| formula | space group | functional | result |
|---|---|---|---|
| Li2TiO3 (lithium metatitanate) | C2/c, no. 15 | hybrid DFT (HSE06) | conventional cell volume 205.4 Å³; number of atoms in the cell 24; volume per atom 8.560 Å³ |
| Os3As2 | P-3m1, no. 164 | rMS-RPBEl | unit-cell volume (Z = 1) 76.66 Å³; volume per atom 15.33 Å³ |
| Cd2MgSe3 | Cc, no. 9 | PET-OMat-S (machine-learned potential) | unit cell volume (Z = 4) 692.5 Å³ |
| EuGa2Se4 | Fddd | revPBE+D3 | volume of the unit cell 5643 Å³; number of formula units Z 32 |
| Ni2ZrLaGe2 | P-3m1, no. 164 | MACE-MPA-0 (machine-learned potential) | volume of the unit cell 112.3 Å³; number of formula units Z 1; volume per atom 18.71 Å³ |
| PdAgCo2 | P2/m, no. 10 | MACE-MPA-0 (machine-learned potential) | cell volume V (Z = 1) 56.01 Å³ |
| Cr5AlC4 | P63/mmc | DFT (r2SCAN) | volume of the conventional unit cell (20 atoms) 199.2 Å³; volume per atom 9.960 Å³ |
| Cs2Pb2O3 | I213 | DFT (r2SCAN) | conventional cell volume (28 atoms) 759.8 Å³ |